Computed values

When Ag1 Cl6 Sn1 Y1 [P-31c] is calculated with r2SCAN+rVV10, the unit cell volume is 492.1 Å³ and the number of formula units Z is 2.
When Lu5 S5 Se2 [C2/m] is calculated with r2SCAN meta-GGA, the unit cell volume (Z = 2) is 534.0 Å³.
When Pb2Pt2SSe3 [P4mm] is calculated with DFT (PBEsol), the unit cell volume is 175.4 Å³, the number of formula units Z is 1 and the volume per atom is 21.92 Å³.
We ran rVV10 on SnGe3S3Te [Pm] and found that its unit cell volume is 204.8 Å³ and its number of formula units Z is 1.
We ran r2SCAN meta-GGA on Pd4Cu [I4/mmm] and found that its unit cell volume (10 atoms) is 142.8 Å³.
When La1 O2 [P-1] is calculated with DFT (PBEsol), the unit cell volume (9 atoms) is 142.2 Å³ and the volume per atom is 15.79 Å³.
When Al1 Ga1 Se1 Te3 Zn1 [P1] is calculated with DFT (PBEsol), the unit cell volume is 198.0 Å³ and the number of atoms in the cell is 7.
When rock-salt HgSe is calculated with r2SCAN+rVV10, the unit cell volume (Z = 4) is 185.4 Å³.
We ran r2SCAN meta-GGA on In1 Pu1 [P4/mmm] and found that its unit cell volume (2 atoms) is 52.11 Å³ and its volume per atom is 26.05 Å³.
We ran rVV10 on alpha-PbO [P4/nmm] and found that its unit cell volume is 83.11 Å³ and its number of atoms in the cell is 4.
We ran r2SCAN+rVV10 on Al1 Mg1 Sb1 [P3m1] and found that its unit cell volume (Z = 26) is 1909 Å³.
When AgSbTe3 [R3m] is calculated with r2SCAN+D4, the unit cell volume (hexagonal axes) is 423.9 Å³, the number of atoms in the cell is 15 and the volume per atom is 28.26 Å³.
When cubic Laves phase MgZn2 is calculated with DFT (PBEsol), the unit cell volume is 381.6 Å³ and the number of formula units Z is 8.
We ran HSE06+D3 on KCuGa2Ge2 [R-3m] and found that its unit cell volume (hexagonal axes) is 385.2 Å³, its number of formula units Z is 3 and its volume per atom is 21.40 Å³.
We ran PW91 on Si4 Ti1 V1 [F222] and found that its unit cell volume is 325.8 Å³ and its number of atoms in the cell is 24.
We ran r2SCAN+rVV10 on Cs2HgCdCl6 [Fm-3m] and found that its unit cell volume is 1158 Å³ and its number of formula units Z is 4.